RbPrCdTe3 [Cmcm], (010) surface / r²SCAN+rVV10 (remark: 4f levels left out) / surface electron affinity E_ea calculated with a semilocal XC functional: 1.84 eV / surface ionization energy (IE) calculated with a semilocal XC functional: 3.56 eV
AlSe (aluminum monoselenide) [R-3m], (0001) facet / r²SCAN+rVV10 / surface electron affinity E_ea calculated with a semilocal XC functional: 4.05 eV / surface ionization energy (IE) calculated with a semilocal XC functional: 5.43 eV
SiAs₄Te₇(0001) slab [P-3m1] / r²SCAN+rVV10 / surface electron affinity E_ea calculated with a semilocal XC functional: 4.35 eV / surface ionization energy (IE) calculated with a semilocal XC functional: 4.54 eV
Sr(SCN)₂ (strontium thiocyanate) [C2/c], (100) facet / DFT (r2SCAN) / surface electron affinity E_ea calculated with a semilocal XC functional: 2.56 eV / surface ionization energy (IE) calculated with a semilocal XC functional: 6.81 eV